DFT results

MnSbF4 [I41/amd] by r2SCAN with spin–orbit coupling => orbital moments (spins along c, Sb) 0.000 μB
VNi2Rh5 [Fmm2] by r2SCAN with spin–orbit coupling => orbital moments (spins along b, V) -0.009 μB, orbital moments (spins along b, Ni) 0.056 μB, orbital moments (spins along a, V) -0.008 μB
Rb2TcBr2Cl4 [I4/mmm] by r2SCAN with spin–orbit coupling => orbital moments (spins along c, Cl) 0.004 μB, orbital moments (spins along a, Br) 0.001 μB, orbital moments (spins along a, Cl) 0.002 μB
RhFeTiSi [F-43m, cubic] by r2SCAN with spin–orbit coupling => orbital moments (spins along c, Rh) 0.008 μB, orbital moments (spins along a, Rh) 0.002 μB
PtCo2MnN [P4/mmm, tetragonal] by r2SCAN with spin–orbit coupling => orbital moments (spins along a, Pt) 0.093 μB, orbital moments (spins along a, N) 0.003 μB
CaCoRhAs2 [I-4m2] by r2SCAN with spin–orbit coupling => orbital moments (spins along c, Co) 0.057 μB, orbital moments (spins along [110], Co) 0.053 μB
Y3Fe7Co2 [R-3m] by r2SCAN with spin–orbit coupling => orbital moments (spins along c, Co) 0.084 μB, orbital moments (spins along a, Co) 0.063 μB
CaFeB4 [Cmmm] by r2SCAN with spin–orbit coupling => orbital moments (spins along c, Fe) 0.044 μB